{"formula": "C10H15ClCuN2O2S", "sg": "P-1", "xc": "r2SCAN+rVV10", "net magnetic moment per formula unit [μB]": 0.00}
{"formula": "MnO", "sg": "F-43m", "xc": "MS1", "remark": "other calculations of this phase find no net moment", "magnetic moment [μB per formula unit]": 5.0}
{"formula": "Ni3Sb2S2", "sg": "R-3c", "xc": "r2SCAN meta-GGA", "magnetic moment [μB per formula unit]": 0.00}
{"formula": "copper iron platinum fluoride (CuFePt₂F₁₂)", "sg": "P1̄, no. 2", "xc": "DFT (PBE)", "remark": "another spin order may be lower", "total magnetic moment per formula unit [μB]": 5.00}
{"formula": "plutonium oxide (PuO₂)", "sg": "I4₁/amd, no. 141", "xc": "PBEsol+SOC", "remark": "another spin order may be lower", "net moment per formula unit [μB]": 3.66}
{"formula": "strontium nickel rhodium oxide (Sr₂NiRhO₆)", "sg": "C2/m, no. 12", "xc": "r2SCAN+U", "net magnetic moment [μB per formula unit]": 1.0}
{"formula": "tantalum nickel boride (TaNi₂B₂)", "sg": "I4/mmm, no. 139", "xc": "r2SCAN meta-GGA", "remark": "the magnetic order is undecided", "magnetic moment per formula unit [μB]": 0.00}
{"formula": "rubidium tin fluoride (RbSnF₃)", "sg": "Pmmn, no. 59", "xc": "r2SCAN meta-GGA", "net moment per formula unit [μB]": 0.00}